Calculated properties

Crystal  Symmetry  System  Method  Result
AgAuGaAlTe4  I-4  temperature: 600, bands: hse06, carriers: holes, doping: 19  AMSET without the carriers' screening of phonons (r²SCAN's bands fitted to HSE06's, with spin-orbit coupling)  mobility of holes at 600 K by AMSET 41 cm²/(V s); mobility of holes at 600 K by AMSET along the second-best axis 37 cm²/(V s); share of polar phonons in the pure crystal's scattering of holes at 600 K 95 %; rate at which polar phonons scatter holes in the pure crystal at 600 K 80.6 per ps; mobility with 10¹⁹ holes per cm³ at 600 K by AMSET 33 cm²/(V s); conductivity with 10¹⁹ holes per cm³ at 600 K by AMSET 54 S/cm
RhTe6Br3  R-3c  -  AMSET without the carriers' screening of phonons (r²SCAN's bands fitted to HSE06's, with spin-orbit coupling)  mobility of holes at 600 K by AMSET 10 cm²/(V s); peak power factor with holes at 600 K by AMSET 7.3 μW/(cm K²); Seebeck coefficient with 10¹⁹ holes per cm³ at 600 K by AMSET 396 μV/K; peak figure of merit with holes at 600 K for an assumed lattice 0.35; mobility of holes at 600 K by AMSET along the second-best axis 9 cm²/(V s); rate at which polar phonons scatter holes in the pure crystal at 600 K 205.3 per ps
CaPb4Se5  I4/mmm  temperature: 600, bands: hse06, carriers: holes, doping: 19  AMSET without the carriers' screening of phonons (r²SCAN's bands fitted to HSE06's, with spin-orbit coupling)  mobility of holes at 600 K by AMSET 63 cm²/(V s); mobility of holes at 600 K by AMSET along the second-best axis 89 cm²/(V s); share of polar phonons in the pure crystal's scattering of holes at 600 K 97 %; rate at which polar phonons scatter holes in the pure crystal at 600 K 129.3 per ps; mobility with 10¹⁹ holes per cm³ at 600 K by AMSET 59 cm²/(V s); conductivity with 10¹⁹ holes per cm³ at 600 K by AMSET 95 S/cm
ordered Bi2Te1.5Se1.5  R3m  -  AMSET without the carriers' screening of phonons (r²SCAN's bands fitted to HSE06's, with spin-orbit coupling)  mobility of holes at 600 K by AMSET 15 cm²/(V s); peak power factor with holes at 600 K by AMSET 6.4 μW/(cm K²); Seebeck coefficient with 10¹⁹ holes per cm³ at 600 K by AMSET 56 μV/K; peak figure of merit with holes at 600 K for an assumed lattice 0.30; mobility of holes at 600 K by AMSET along the second-best axis 19 cm²/(V s); rate at which polar phonons scatter holes in the pure crystal at 600 K 152.8 per ps
Zn2WO4  C2/c  -  AMSET without the carriers' screening of phonons (r²SCAN's bands fitted to HSE06's, with spin-orbit coupling)  mobility of holes at 600 K by AMSET 9 cm²/(V s); peak power factor with holes at 600 K by AMSET 4.0 μW/(cm K²); Seebeck coefficient with 10¹⁹ holes per cm³ at 600 K by AMSET 363 μV/K; peak figure of merit with holes at 600 K for an assumed lattice 0.21; mobility of holes at 600 K by AMSET along the second-best axis 7 cm²/(V s); rate at which polar phonons scatter holes in the pure crystal at 600 K 274.5 per ps
Hg2WO4 (mercurous tungstate)  C2/c  temperature: 600, bands: hse06, carriers: holes, doping: 19  AMSET without the carriers' screening of phonons (r²SCAN's bands fitted to HSE06's, with spin-orbit coupling)  mobility of holes at 600 K by AMSET 4 cm²/(V s); mobility of holes at 600 K by AMSET along the second-best axis 3 cm²/(V s); share of polar phonons in the pure crystal's scattering of holes at 600 K 93 %; rate at which polar phonons scatter holes in the pure crystal at 600 K 442.5 per ps; mobility with 10¹⁹ holes per cm³ at 600 K by AMSET 4 cm²/(V s); conductivity with 10¹⁹ holes per cm³ at 600 K by AMSET 6 S/cm